r²SCAN predicts that SrCa2WO6 in R3 has a volume of the unit cell (hexagonal axes) of 426.6 Å³, a number of atoms in the cell of 30 and a volume per atom of 14.22 Å³.
PBEsol0 predicts that InAl<sub>3</sub>GaPAs<sub>4</sub> in Cm, no. 8 has a volume of the unit cell of 457.2 Å³, a number of formula units Z of 2 and a volume per atom of 22.86 Å³.
GGA-PBEsol predicts that TiPtSi2 in Pmn21 has a volume of the unit cell (8 atoms) of 113.3 Å³.
r2SCAN+D3(BJ) gives C<sub>32</sub>H<sub>26</sub>N<sub>2</sub>O<sub>4</sub> in P-1, no. 2 (remark: doubtful: the cell isn't fully relaxed) a volume of the unit cell (Z = 1) of 550.5 Å³.
r²SCAN predicts that ScInGaN<sub>3</sub> in P3m1, no. 156 has a volume of the unit cell (Z = 1) of 67.14 Å³.
rVV10 gives SiSTe in R-3m, no. 166 a volume of the unit cell (hexagonal axes) of 420.0 Å³, a number of formula units Z of 6 and a volume per atom of 23.33 Å³.
r²SCAN predicts that MnSe in P6<sub>3</sub>/mmc, no. 194 (remark: not the ground state; doubtful: it relaxed to a cell whose proportions differ from the given one's by over 8%) has a volume of the unit cell of 82.44 Å³, a number of formula units Z of 2 and a volume per atom of 20.61 Å³.
HSE predicts that Zr<sub>25</sub>O<sub>30</sub>SeS<sub>19</sub> in I4, no. 79 has a volume of the unit cell of 1960 Å³, a number of atoms in the cell of 150 and a volume per atom of 13.07 Å³.